Al2MoO6 (P42/mnm) was studied in r2SCAN + spin-orbit coupling (remark: The undoped crystal's own electrons and holes change the coefficient by 10 μV/K or more up to 10¹⁸ per cm³ at 900 K, and the second set's often at heavier doping and lower temperature too. Those values hang on the gap, and on giving electrons and holes the same relaxation time. r2SCAN usually makes a gap too narrow. HSE06 gives these bands a gap of 2.21 eV), where its σ_a/τ (undoped, 600 K) equals 3.1e-05 ×10¹⁸ per Ω m s, its σ_a/τ (undoped, 900 K) equals 0.0029 ×10¹⁸ per Ω m s, its σ_c/τ (undoped, 600 K) equals 5.5e-05 ×10¹⁸ per Ω m s and its σ_c/τ (undoped, 900 K) equals 0.0050 ×10¹⁸ per Ω m s.
AlAu2Mg (P4/mmm, No. 123) was studied in r2SCAN, where its mean Bader charge on magnesium atoms equals 1.63 e, its mean Bader charge on gold atoms equals -1.75 e and its mean Bader charge on aluminum atoms equals 1.87 e.